LaIn(AsO4)2 (I-4), at 600 K; r2SCAN; cubic forces at classical thermal displacements percent of harmonic 20; four phonon percent of heat carrying phonons scattering 22; tunnelling percent of conductivity 44
Ni<sub>2</sub>AuCuSn<sub>4</sub> (P-3m1), (10-10) surface, slab thickness = 10.5 Å; r2SCAN; mean distance to the nearest neighbour 2.563 Å; distance between the film's outermost nuclei 9.300 Å; shortest distance between two atoms 2.508 Å
tetragonal BiAl2Se4 (P4/nnc), temperature: 600 K; r2SCAN+rVV10; lattice thermal conductivity (a) 1.2 W/(m K); lattice thermal conductivity (b) 1.2 W/(m K); lattice thermal conductivity (c) 2.5 W/(m K)
C<sub>20</sub>H<sub>40</sub>CoN<sub>4</sub>O<sub>12</sub> (P-1); r2SCAN+rVV10; other spins edge below the valence band top 0.67 eV; other spins edge above the conduction band bottom 0.06 eV